Simulation summary

formula; symmetry; case; functional; remark; result
monoclinic Mg3Sc4S8; C2/m; -; DFT-r2SCAN; -; "stiffness matrix element C44 45.0 GPa; stiffness matrix element C55 47.9 GPa; stiffness matrix element C66 51.1 GPa; stiffness matrix element C15 -2.0 GPa; stiffness matrix element C25 2.0 GPa; stiffness matrix element C35 -2.6 GPa"
Li4SeO5; C2/c; Fe on Li's site, site 8f at 0.2 0.34 0.15; r2SCAN with HSE06 band edges; further charges may be stable; "ε(2+/+) − E_v 1.78 eV; E_c − ε(2+/+) 3.02 eV; ε(+/-) − E_v 3.27 eV; E_c − ε(+/-) 1.54 eV"
orthorhombic Cs2CuSbSe4; Fddd; -; DFT-r2SCAN; -; B_0 12 GPa
orthorhombic ScHf2Co; Pnma; -; DFT-r2SCAN; -; "R(450 nm) 52 %; R(550 nm) 55 %; R(633 nm) 56 %; R(650 nm) 56 %"
Ba2CrNbS6; C2/m; Ba migration by the interstitial mechanism, charge: 2, path: the easiest; r2SCAN on a learned potential's paths; -; migration barrier 1.26 eV
hexagonal Y2Mn12GaGe11; P6mm; -; DFT-r2SCAN; -; "mean Bader charge on yttrium atoms 1.63 e; mean Bader charge on manganese atoms 0.25 e; mean Bader charge on gallium atoms -0.11 e; mean Bader charge on germanium atoms -0.56 e"
cubic Al4Sb3As; P-43m; -; r2SCAN and r2SCAN+rVV10; -; frequency of the highest polar LO mode 350 cm^-1
orthorhombic Tb2Co3Ga9; Cmcm; -; DFT-r2SCAN; -; "plasma frequency 2.92 eV; v_F,rms 3.74 ×10⁵ m/s; product of resistivity and mean free path 23.3 ×10⁻¹⁶ Ω m²; minimum plasma frequency 2.34 eV; ω_p,max 3.23 eV; ρ × λ (best axis) 19.4 ×10⁻¹⁶ Ω m²"